Simulation summary

Ag3Ca (Pm-3m, #221); PW91; unit cell volume 84.49 Å³; number of formula units Z 1; volume per atom 21.12 Å³
H4MgO2Cl2 (C2/m, #12); rSCAN; unit cell volume (18 atoms) 225.1 Å³
kosmochlor (CrNaSi2O6); DFT-PBEsol; unit cell volume (40 atoms) 419.2 Å³
BaPt4Sn6P6 (R-3); DFT (r2SCAN); unit cell volume (hexagonal axes, Z = 6) 2085 Å³; volume per atom 20.44 Å³
Sn3ZnO4 (P4mm, #99); rev-vdW-DF2; unit cell volume (8 atoms) 141.4 Å³
Zn2Hg2MgSe5 (I-4m2, #119); rVV10; unit cell volume (20 atoms) 542.4 Å³; volume per atom 27.12 Å³
ScPtSn (P-62m); DFT (r2SCAN); unit cell volume (Z = 3) 175.8 Å³
SnCr2Se5 (C2/m, #12); r2SCAN+rVV10; unit cell volume (32 atoms) 726.4 Å³; volume per atom 22.70 Å³
BiBaRbF6 (P-6, #174); DFT (r2SCAN); unit cell volume (9 atoms) 147.5 Å³
Bi2SiSe5 (R-3m, #166); r2SCAN+rVV10; unit cell volume (hexagonal axes) 669.8 Å³; number of atoms in the cell 24; volume per atom 27.91 Å³
AlGaB3N5 (R3m, #160); r2SCAN+D4; unit cell volume (hexagonal axes, 30 atoms) 233.8 Å³
Be2BaP2 (I4/mmm, #139); DFT (r2SCAN); unit cell volume 181.1 Å³; number of formula units Z 2; volume per atom 18.11 Å³
Zr2VCN2 (Imm2); DFT-PBEsol; unit cell volume 132.6 Å³; number of atoms in the cell 12
ZnMgO2 (P4/mmm, #123); AM05; unit cell volume 38.48 Å³; number of formula units Z 1; volume per atom 9.620 Å³
HgSrKSb (F-43m, #216); DFT-PBEsol; unit cell volume (16 atoms) 508.9 Å³
WSSe (P-6m2, #187); SevenNet-0+D3(BJ) (machine-learned potential); unit cell volume 112.7 Å³; number of atoms in the cell 6
orthorhombic VInO4; PET-OMat-S (machine-learned potential); unit cell volume (24 atoms) 344.7 Å³; volume per atom 14.36 Å³
U3K2N6 (C2/m, #12); DFT (r2SCAN); unit cell volume (Z = 2) 414.9 Å³
Pd2MgYAs2 (P63/mmc, #194); DFT (r2SCAN); unit cell volume 218.8 Å³; number of formula units Z 2; volume per atom 18.23 Å³
K3W4O12 (Im-3m); DFT-PBE; unit cell volume 485.5 Å³; number of atoms in the cell 38
Si (C2/m, #12); DFT-PBEsol; unit cell volume (16 atoms) 334.3 Å³
C12H12N4S2 (P-1); r2SCAN+rVV10; unit cell volume 608.4 Å³; number of formula units Z 2
CaK2Br4 (I4/mmm, #139); DFT (r2SCAN); unit cell volume 527.1 Å³; number of formula units Z 2
C2ZnN2S2 (P21/c, #14); rVV10; unit cell volume 249.2 Å³; number of formula units Z 2